r²SCAN+rVV10 gives MoSnMg<sub>2</sub>Se<sub>6</sub> (space group #2) a unit cell volume (80 atoms) of 1871 Å³.
r²SCAN gives wolframite-type magnesium molybdate a unit cell volume of 130.6 Å³ and a number of formula units Z of 2.
PBEsol predicts that Co<sub>6</sub>ZrHfSc<sub>4</sub> (space group #139) has a unit cell volume of 358.3 Å³ and a number of atoms in the cell of 24.
r²SCAN predicts that Rb2MnPtF6 (space group I4/mmm) has a volume of the unit cell (Z = 2) of 341.4 Å³.
PET-OMat-S+D3(BJ) (machine-learned potential) predicts that AgLiB<sub>2</sub>S<sub>4</sub> (space group #82) has a unit cell volume (16 atoms) of 240.9 Å³.
r²SCAN predicts that Bi<sub>2</sub>AuNi (space group #164) has a cell volume V (Z = 1) of 89.85 Å³ and a volume per atom of 22.46 Å³.
r²SCAN gives AlW<sub>5</sub>Ti<sub>6</sub> (space group #71) a unit cell volume (24 atoms) of 384.1 Å³ and a volume per atom of 16.01 Å³.
PBEsol predicts that Li4AgInSn2 (space group R-3m) has a cell volume V (hexagonal axes) of 425.7 Å³, a number of formula units Z of 3 and a volume per atom of 17.74 Å³.
r²SCAN gives ZrYLiO<sub>4</sub> (space group #29) a cell volume V of 350.3 Å³, a number of formula units Z of 4 and a volume per atom of 12.51 Å³.
r²SCAN gives CuLi<sub>2</sub>KF<sub>5</sub> (space group #38) a unit-cell volume (18 atoms) of 206.5 Å³.
LDA predicts that ZnGaAg<sub>2</sub>Sr (space group #44) (remark: doubtful: it relaxed to a cell whose proportions differ from the given one's by over 8%) has a unit cell volume of 203.3 Å³ and a number of atoms in the cell of 10.
r²SCAN predicts that Ba6Pb2Bi (space group I4mm) has a cell volume V (Z = 2) of 864.7 Å³ and a volume per atom of 48.04 Å³.